DFT results

ScPd6Bi (P4/mmm) by r2SCAN -> 3d-projected local density of states at the Fermi level per eV per scandium atom 0.14, 4d-projected local density of states at the Fermi level per eV per palladium atom 0.14, 6s-projected local density of states at the Fermi level per eV per bismuth atom 0.018, 6p-projected local density of states at the Fermi level per eV per bismuth atom 0.38
RaHfAs2 (R-3m) by r²SCAN+rVV10 -> 6d-projected local density of states at the Fermi level per eV per radium atom 0.13, 5d-projected local density of states at the Fermi level per eV per hafnium atom 0.13, 4s-projected local density of states at the Fermi level per eV per arsenic atom 0.001, 4p-projected local density of states at the Fermi level per eV per arsenic atom 0.13
Ni6In2C (P4/mmm) by r2SCAN -> 3d-projected local density of states at the Fermi level per eV per nickel atom 0.78, 5s-projected local density of states at the Fermi level per eV per indium atom 0.047, 5p-projected local density of states at the Fermi level per eV per indium atom 0.26, 2p-projected local density of states at the Fermi level per eV per carbon atom 0.43
Ba2CuGa3Sn4 (P-4m2) by r2SCAN -> 5d-projected local density of states at the Fermi level per eV per barium atom 0.24, 3d-projected local density of states at the Fermi level per eV per copper atom 0.081, 4s-projected local density of states at the Fermi level per eV per gallium atom 0.091, 4p-projected local density of states at the Fermi level per eV per gallium atom 0.21, 5s-projected local density of states at the Fermi level per eV per tin atom 0.063, 5p-projected local density of states at the Fermi level per eV per tin atom 0.33
TiIn (P4/mmm) by r2SCAN -> 3d-projected local density of states at the Fermi level per eV per titanium atom 0.63, 5s-projected local density of states at the Fermi level per eV per indium atom 0.005, 5p-projected local density of states at the Fermi level per eV per indium atom 0.097
MgZnAl3 (P21/m) by r2SCAN -> 3d-projected local density of states at the Fermi level per eV per zinc atom 0.015, 3p-projected local density of states at the Fermi level per eV per aluminum atom 0.32
YPd2 (P6/mmm) by r2SCAN -> 4d-projected local density of states at the Fermi level per eV per yttrium atom 0.44, 4d-projected local density of states at the Fermi level per eV per palladium atom 0.31
Sc4AsSe4 (I4/m) by r2SCAN -> 3d-projected local density of states at the Fermi level per eV per scandium atom 0.59, 4s-projected local density of states at the Fermi level per eV per arsenic atom 0.001, 4p-projected local density of states at the Fermi level per eV per arsenic atom 0.064, 4p-projected local density of states at the Fermi level per eV per selenium atom 0.046
FeRh3Ga4 (P4/mmm) by r2SCAN -> 3d-projected local density of states at the Fermi level per eV per iron atom 0.96, 4d-projected local density of states at the Fermi level per eV per rhodium atom 0.27, 4s-projected local density of states at the Fermi level per eV per gallium atom 0.030, 4p-projected local density of states at the Fermi level per eV per gallium atom 0.11
Sc3NbSn2C2 (P3m1) by r2SCAN -> 3d-projected local density of states at the Fermi level per eV per scandium atom 0.84, 4d-projected local density of states at the Fermi level per eV per niobium atom 1.06, 5s-projected local density of states at the Fermi level per eV per tin atom 0.039, 5p-projected local density of states at the Fermi level per eV per tin atom 0.32, 2p-projected local density of states at the Fermi level per eV per carbon atom 0.079
LaIr4B4 (P42/n) by r2SCAN -> 5d-projected local density of states at the Fermi level per eV per lanthanum atom 0.27, 4f-projected local density of states at the Fermi level per eV per lanthanum atom 0.041, 5d-projected local density of states at the Fermi level per eV per iridium atom 0.34, 2p-projected local density of states at the Fermi level per eV per boron atom 0.095
Mg2Pt3Au3 (Pmmm) by r2SCAN -> 5d-projected local density of states at the Fermi level per eV per platinum atom 0.34, 5d-projected local density of states at the Fermi level per eV per gold atom 0.071
Ta3SiN4 (Pm-3m) by r2SCAN -> 5d-projected local density of states at the Fermi level per eV per tantalum atom 0.75, 3p-projected local density of states at the Fermi level per eV per silicon atom 0.044, 2p-projected local density of states at the Fermi level per eV per nitrogen atom 0.11
Ti6InSb2 (P-62m) by r2SCAN -> 3d-projected local density of states at the Fermi level per eV per titanium atom 0.67, 5s-projected local density of states at the Fermi level per eV per indium atom 0.008, 5p-projected local density of states at the Fermi level per eV per indium atom 0.032, 5s-projected local density of states at the Fermi level per eV per antimony atom 0.002, 5p-projected local density of states at the Fermi level per eV per antimony atom 0.046
RhPdZn6 (P4/mmm) by r2SCAN -> 4d-projected local density of states at the Fermi level per eV per rhodium atom 0.59, 4d-projected local density of states at the Fermi level per eV per palladium atom 0.19, 3d-projected local density of states at the Fermi level per eV per zinc atom 0.010
LiCm2IrO6 (P21/c) by r2SCAN -> Cm 6d partial density of states at the Fermi level per eV per Cm atom 0.034, Cm 5f partial density of states at the Fermi level per eV per Cm atom 0.056, 5d-projected local density of states at the Fermi level per eV per iridium atom 0.81, 2p-projected local density of states at the Fermi level per eV per oxygen atom 0.10
FeRh2 (Cmmm) by r2SCAN -> 3d-projected local density of states at the Fermi level per eV per iron atom 0.55, 4d-projected local density of states at the Fermi level per eV per rhodium atom 0.95
CaY2Pt (Cmcm) by r2SCAN -> 3d-projected local density of states at the Fermi level per eV per calcium atom 0.47, 4d-projected local density of states at the Fermi level per eV per yttrium atom 1.19, 5d-projected local density of states at the Fermi level per eV per platinum atom 0.11
ordered Hf0.5Ti0.5Ir (Cmcm) by r2SCAN -> 5d-projected local density of states at the Fermi level per eV per hafnium atom 0.55, 3d-projected local density of states at the Fermi level per eV per titanium atom 0.88, 5d-projected local density of states at the Fermi level per eV per iridium atom 0.31
BaAlBi2 (Cmcm) by r²SCAN+rVV10 -> 5d-projected local density of states at the Fermi level per eV per barium atom 0.16, 3p-projected local density of states at the Fermi level per eV per aluminum atom 0.18, 6s-projected local density of states at the Fermi level per eV per bismuth atom 0.038, 6p-projected local density of states at the Fermi level per eV per bismuth atom 0.33
YRh2Cu3 (P6/mmm) by r2SCAN -> 4d-projected local density of states at the Fermi level per eV per yttrium atom 0.57, 4d-projected local density of states at the Fermi level per eV per rhodium atom 1.48, 3d-projected local density of states at the Fermi level per eV per copper atom 0.23
CaYMg2Au4 (P4/mmm) by r2SCAN -> 3d-projected local density of states at the Fermi level per eV per calcium atom 0.60, 4d-projected local density of states at the Fermi level per eV per yttrium atom 1.18, 5d-projected local density of states at the Fermi level per eV per gold atom 0.063
Y2Rh2Zn (C2/c) by r2SCAN -> 4d-projected local density of states at the Fermi level per eV per yttrium atom 0.57, 4d-projected local density of states at the Fermi level per eV per rhodium atom 0.33, 3d-projected local density of states at the Fermi level per eV per zinc atom 0.013
CaCuP (P-6m2) by r2SCAN -> 3d-projected local density of states at the Fermi level per eV per calcium atom 0.34, 3d-projected local density of states at the Fermi level per eV per copper atom 0.081, 3p-projected local density of states at the Fermi level per eV per phosphorus atom 0.16
Fe3Ge2 (P-6m2) by r2SCAN -> 3d-projected local density of states at the Fermi level per eV per iron atom 0.58, 4s-projected local density of states at the Fermi level per eV per germanium atom 0.029, 4p-projected local density of states at the Fermi level per eV per germanium atom 0.23
Ti2MnAl (P4/mmm) by r2SCAN -> 3d-projected local density of states at the Fermi level per eV per titanium atom 0.50, 3d-projected local density of states at the Fermi level per eV per manganese atom 0.13, 3p-projected local density of states at the Fermi level per eV per aluminum atom 0.046
Sc6SiAs2S3 (C2/m) by r2SCAN -> 3d-projected local density of states at the Fermi level per eV per scandium atom 0.47, 3p-projected local density of states at the Fermi level per eV per silicon atom 0.10, 4s-projected local density of states at the Fermi level per eV per arsenic atom 0.002, 4p-projected local density of states at the Fermi level per eV per arsenic atom 0.070, 3p-projected local density of states at the Fermi level per eV per sulfur atom 0.050
La4Sb3Te (I4/mmm) by r²SCAN+rVV10 -> 5d-projected local density of states at the Fermi level per eV per lanthanum atom 0.42, 4f-projected local density of states at the Fermi level per eV per lanthanum atom 0.065, 5s-projected local density of states at the Fermi level per eV per antimony atom 0.001, 5p-projected local density of states at the Fermi level per eV per antimony atom 0.074, 5s-projected local density of states at the Fermi level per eV per tellurium atom 0.001, 5p-projected local density of states at the Fermi level per eV per tellurium atom 0.038
Sr8Bi5Se (I-4) by r²SCAN+rVV10 -> 4d-projected local density of states at the Fermi level per eV per strontium atom 0.23, 6s-projected local density of states at the Fermi level per eV per bismuth atom 0.004, 6p-projected local density of states at the Fermi level per eV per bismuth atom 1.01, 4p-projected local density of states at the Fermi level per eV per selenium atom 0.063
YCo4B4 (P42/nmc) by r2SCAN -> 4d-projected local density of states at the Fermi level per eV per yttrium atom 0.29, 3d-projected local density of states at the Fermi level per eV per cobalt atom 0.55, 2p-projected local density of states at the Fermi level per eV per boron atom 0.17
ZrPdGa5 (P4/mmm) by r2SCAN -> 4d-projected local density of states at the Fermi level per eV per zirconium atom 0.64, 4d-projected local density of states at the Fermi level per eV per palladium atom 0.16, 4s-projected local density of states at the Fermi level per eV per gallium atom 0.090, 4p-projected local density of states at the Fermi level per eV per gallium atom 0.23
Y3IrGa5 (P-62m) by r2SCAN -> 4d-projected local density of states at the Fermi level per eV per yttrium atom 0.35, 5d-projected local density of states at the Fermi level per eV per iridium atom 0.26, 4s-projected local density of states at the Fermi level per eV per gallium atom 0.019, 4p-projected local density of states at the Fermi level per eV per gallium atom 0.21